Simulation summary

PBE run on cubic FeMn in Pm-3m, cubic finished: unit cell volume = 22.16 Å³, number of formula units Z = 1
r2SCAN run on NbP in I41md finished: unit cell volume (8 atoms) = 127.7 Å³
HSE06 run on monoclinic B2CdO4 in C2/c, monoclinic finished: unit cell volume (Z = 4) = 303.2 Å³
r2SCAN run on monoclinic Ca3MoO5 in P2_1/c, monoclinic finished: unit cell volume (36 atoms) = 485.3 Å³
HSE06 run on Hf3Zn2In in P4/mmm finished: unit cell volume (Z = 1) = 115.5 Å³
OFR2 run on Ni3Ga in Pm-3m finished: unit cell volume = 44.04 Å³, number of formula units Z = 1
r2SCAN run on BaPtAl6 in P4/mmm finished: unit cell volume = 165.7 Å³, number of atoms in the cell = 8
HSE12s run on orthorhombic MoSi4Ti in F222, orthorhombic finished: unit cell volume (24 atoms) = 323.2 Å³, volume per atom = 13.47 Å³
SevenNet-l3i5 (machine-learned potential) run on CdPb3S3Se in R3m finished: unit cell volume (hexagonal axes, 24 atoms) = 625.6 Å³
PBEsol run on CsTl2NbTe4 in I-42m finished: unit cell volume (16 atoms) = 605.6 Å³
revPBE+D3(BJ) run on rhombohedral Mg3O4Zn in R-3m, rhombohedral (remark: doubtful: the cell isn't fully relaxed) finished: unit cell volume (hexagonal axes) = 229.2 Å³, number of formula units Z = 3
r2SCAN run on orthorhombic Ba2In5Sn3 in Ibam, orthorhombic finished: unit cell volume (40 atoms) = 1258 Å³, volume per atom = 31.45 Å³
PBEsol run on cubic C3GeSn4 in P-43m, cubic finished: unit cell volume (8 atoms) = 149.1 Å³
PBEsol run on triclinic GeO4Zn3 in P1, triclinic finished: unit cell volume (8 atoms) = 111.9 Å³, volume per atom = 13.99 Å³
PBEsol run on hexagonal CCr2Sn in P6_3/mmc, hexagonal finished: unit cell volume = 100.2 Å³, number of atoms in the cell = 8
r2SCAN run on triclinic LaN3O3SrTa2 in P1, triclinic finished: unit cell volume (20 atoms) = 264.4 Å³
r2SCAN run on double perovskite CoO6ReSr2 finished: unit cell volume = 243.2 Å³, number of atoms in the cell = 20, volume per atom = 12.16 Å³
r2SCAN+rVV10 run on Ar2P2S5 in I-4 finished: unit cell volume = 1040 Å³, number of atoms in the cell = 36
r2SCAN run on monoclinic C18La5Sr4 in C2/c, monoclinic finished: unit cell volume (108 atoms) = 1941 Å³
PET-OMat-S (machine-learned potential) run on Mg2CdC3N6 in C2/m finished: unit cell volume (24 atoms) = 287.8 Å³, volume per atom = 11.99 Å³
HSE06 run on orthorhombic Al3AuCaGe2La2 in Amm2, orthorhombic finished: unit cell volume (Z = 2) = 405.2 Å³, volume per atom = 22.51 Å³
optB88-vdW run on tetragonal Ge2Ni2Sc in I4/mmm, tetragonal finished: unit cell volume (10 atoms) = 154.0 Å³
r2SCAN run on monoclinic O11Sr4Zr4 in Pm, monoclinic finished: unit cell volume = 278.5 Å³, number of formula units Z = 1
r2SCAN+rVV10 run on orthorhombic B7F64MnSb7W in Cmm2, orthorhombic finished: unit cell volume (160 atoms) = 2051 Å³